DFT results

* ZrCuGe [P4/nmm, No. 129]: SevenNet-l3i5 (machine-learned potential) E_f -0.60 eV per atom
* SnPbSi₄C₂Ge₄ [Cm, No. 8]: hybrid DFT (HSE06) (remark: doubtful: it includes the strain energy of another functional's geometry) E_f 0.35 eV per atom
* MgGaAlSnAs₄ [Pc, No. 7]: r2SCAN+rVV10 E_f -0.45 eV per atom
* ScRhIrGa [Pmmm, No. 47]: DFT (r2SCAN) E_f -0.94 eV per atom
* K2CoBr6 [R-3m]: r2SCAN+U+rVV10 E_f -1.02 eV per atom
* iron aluminate (FeAl₂O₄) [Fd3̄m, No. 227]: BEEF-vdW, with its ensemble's spread E_f -2.44 eV per atom; vs measured: formation enthalpy = -472.18 kcal/mol (298 K)
* Ba₂CaAg₃Sb₄ [P4̄m2, No. 115]: r2SCAN+rVV10 E_f -0.75 eV per atom
* MnSn2 [I4/mcm]: DFT (LDA) E_f 0.08 eV per atom; vs measured: formation enthalpy = -27.4 kJ/mol (tetragonal, 298 K)
* Ta4Nb4Pt [I4/mmm]: DFT (r2SCAN) E_f -0.23 eV per atom
* LiPaTiO₅ [C2/c, No. 15]: DFT (r2SCAN) E_f -3.29 eV per atom
* SbInO₃ [Pnma, No. 62]: PBEsol+D3 E_f -1.42 eV per atom
* MnAu3 [Pm-3m]: SevenNet-l3i5 (machine-learned potential) (remark: not the ground state) E_f -0.01 eV per atom
* La₂Ni₃PtSn₄ [P4̄m2, No. 115]: DFT (r2SCAN) E_f -0.67 eV per atom
* MgSiN2 [R-3m]: hybrid DFT (HSE06) (remark: doubtful) E_f -0.15 eV per atom
* C13H18F3NO4 [P21]: r2SCAN+rVV10 E_f -0.43 eV per atom
* Ag4SnSb [P4/mmm]: PET-OMat-S (machine-learned potential) E_f 0.04 eV per atom